DFT results

Task: estimate the GGA-PBEsol result for La$_2$RhAuC (P4/mmm).
Answer: ρλ figure of merit for basal-plane transport 16.80 10⁻¹⁶ Ω m², ρλ product along [001] 13.65 10⁻¹⁶ Ω m², Poisson's ratio (Hill) 0.328, polycrystalline P-wave velocity 4.163 km/s, S-wave velocity of the polycrystalline material 2.108 km/s and θ$_D$ from the mean sound velocity 253.3 K

Q: What does GGA-PBEsol give for TiTaV$_2$Ge$_2$ (P4mm)?
A: The ρλ figure of merit for basal-plane transport is 13.63 10⁻¹⁶ Ω m², the ρλ product along [001] is 19.29 10⁻¹⁶ Ω m² and the Poisson's ratio (Hill) is 0.382.

Task: estimate the GGA-PBEsol result for HfPdZnSi$_2$ (I$\bar{4}$m2).
Answer: ρλ figure of merit for basal-plane transport 22.18 10⁻¹⁶ Ω m², ρλ product along [001] 31.31 10⁻¹⁶ Ω m², Poisson's ratio (Hill) 0.348, polycrystalline P-wave velocity 5.060 km/s, S-wave velocity of the polycrystalline material 2.443 km/s and θ$_D$ from the mean sound velocity 331.1 K

Q: What does GGA-PBEsol give for Zr$_2$WTa$_3$ (R$\bar{3}$m)?
A: The ρλ figure of merit for basal-plane transport is 8.348 10⁻¹⁶ Ω m², the ρλ product along [001] is 8.336 10⁻¹⁶ Ω m², the Poisson's ratio (Hill) is 0.377, the polycrystalline P-wave velocity is 4.285 km/s, the S-wave velocity of the polycrystalline material is 1.907 km/s and the θ$_D$ from the mean sound velocity is 238.9 K.

Task: estimate the r²SCAN result for ScTaP$_2$ (P4/mmm).
Answer: ρλ figure of merit for basal-plane transport 9.470 10⁻¹⁶ Ω m² and ρλ product along [001] 8.525 10⁻¹⁶ Ω m²

Task: estimate the AM05 result for MoRuSi (I4mm).
Answer: ρλ figure of merit for basal-plane transport 8.514 10⁻¹⁶ Ω m² and ρλ product along [001] 15.47 10⁻¹⁶ Ω m²

Q: What does GGA-PBEsol give for NbAu$_2$ (I4/mmm)?
A: The ρλ figure of merit for basal-plane transport is 12.70 10⁻¹⁶ Ω m² and the ρλ product along [001] is 13.25 10⁻¹⁶ Ω m².

Task: estimate the r²SCAN result for Hf$_2$NiAu (P4mm) (on the lattice of Ti2NiAu).
Answer: ρλ figure of merit for basal-plane transport 11.42 10⁻¹⁶ Ω m² and ρλ product along [001] 14.31 10⁻¹⁶ Ω m²

Task: estimate the GGA-PBEsol result for ZrNbRu2 (P4/mmm).
Answer: ρλ figure of merit for basal-plane transport 9.740 10⁻¹⁶ Ω m² and ρλ product along [001] 8.223 10⁻¹⁶ Ω m²

Q: What does r²SCAN give for L11 PtCu (R-3m)?
A: The ρλ figure of merit for basal-plane transport is 6.757 10⁻¹⁶ Ω m² and the ρλ product along [001] is 15.31 10⁻¹⁶ Ω m².

Q: What does GGA-PBEsol give for NbRhAl2 (P4/mmm)?
A: The ρλ figure of merit for basal-plane transport is 12.18 10⁻¹⁶ Ω m², the ρλ product along [001] is 17.36 10⁻¹⁶ Ω m², the Poisson's ratio (Hill) is 0.286, the polycrystalline P-wave velocity is 6.464 km/s, the S-wave velocity of the polycrystalline material is 3.536 km/s and the θ$_D$ from the mean sound velocity is 478.9 K.